Calculations on LaAl [Cmcm, #63] with rVV10 yield a volume of 26.8 Å³ per atom. Calculations on CaBe5P4 [P-3m1, #164] with DFT (r2SCAN) yield a volume of 14.1 Å³ per atom. Calculations on Si2GeSn [Pmm2, #25] with rev-vdW-DF2 yield a volume of 24.5 Å³ per atom. Calculations on Ge2AsS2 [C2/m] with vdW-DF-cx yield a volume of 21.8 Å³ per atom. With PET-OMat-S (machine-learned potential), we obtain for NiAgBi2 [P-3m1, #164] a volume of 23.2 Å³ per atom. Calculations on HgZn4Se2Te3 [R3m, #160] (+2.4% uniaxial strain along [11-20]) with Stillinger-Weber (force field) yield a volume of 27.1 Å³ per atom. Calculations on Nb11Ta [Cmmm, #65] (at 9 GPa) with hybrid DFT (HSE06) yield a volume of 17.1 Å³ per atom. Calculations on TeSbBr [P3m1, #156] with HSE06+D3(BJ) yield a volume of 31.0 Å³ per atom. With PET-OMat-S (machine-learned potential), we obtain for Ba2CaTcO6 [I4/m] a volume of 15.0 Å³ per atom. Calculations on KNaH4N2 [Pm, #6] with DFT (r2SCAN) yield a volume of 12.2 Å³ per atom. With r2SCAN+rVV10, we obtain for HgSb2F12 [P-1, #2] a volume of 14.0 Å³ per atom. Calculations on BeMg3Te4 [I-42m, #121] with DFT (r2SCAN) yield a volume of 30.7 Å³ per atom. Calculations on Bi3GaTe6 [C2/m, #12] with r2SCAN+rVV10 yield a volume of 34.6 Å³ per atom. With r2SCAN+rVV10, we obtain for C14H14N4S4 [C2/c] a volume of 11.0 Å³ per atom. Calculations on NiMnS2 [Pmma, #51] with r2SCAN+rVV10 yield a volume of 15.3 Å³ per atom. With DFT (r2SCAN), we obtain for Ti3Pt2NiSi3 [P3m1, #156] a volume of 16.0 Å³ per atom.